DFT results

Ge4Te3Se (R3m), Se 3d core level, reference: 2H-NbSe2, in space group 194 / DFT-r2SCAN / binding energy relative to the valence band maximum 54.27 eV / binding energy shift ΔE_B 1.17 eV / initial-state core-level shift 1.15 eV / final-state contribution to the CLS 0.02 eV
a-Ta0.51La0.34Nb0.15O2.16 / r2SCAN+rVV10 (remark: a learned potential made the glass) / mass density 6.916 g cm⁻³ / modulus of elasticity in tension 85.159 GPa / mean cation coordination number 6.339 / mean bond length ⟨d⟩ 2.191 Å / energy of formation -3.285 eV/atom
Ca4CuAu3 (Pmm2) / DFT-r2SCAN / ρλ figure of merit along the worst transport axis 20.7 ×10⁻¹⁶ Ω m²
MnPt2Cu6 (C2/m) / DFT-r2SCAN (remark: metallic, and in good metals electrons carry most of the heat) / Pugh's ratio B/G 2.91 / speed of longitudinal sound waves 4.61 km/s / shear sound velocity 2.24 km/s / average speed of sound 2.52 km/s / Debye temperature 321 K / κ_min 0.93 W m⁻¹ K⁻¹
LiIn5Se4S4 (F-43m) / r2SCAN+rVV10 / volume 24.3 Å^3/atom
Tl2Ag5F12 (P-1) / r2SCAN shifted to the HSE06 gap / zero-frequency electronic refractive index 1.91 / optical dielectric constant 3.63 / index of refraction at 589 nm 2.43 / long-wavelength refractive-index anisotropy 0.230 / Δn at 589 nm 1.050 / direct absorption onset at α = 1 μm⁻¹ 2.02 eV
NaC4N3 (P-1) / DFT-r2SCAN / electron effective mass m* 6.00 m_0
Zn3Al13 (Amm2) / DFT-r2SCAN / Zn 3d orbital occupancy per atom 9.9 / centroid of the occupied Zn 3d PDOS (E_F = 0) -7.93 eV / Al 3p orbital occupancy per atom 2.2 / centroid of the occupied Al 3p PDOS (E_F = 0) -4.54 eV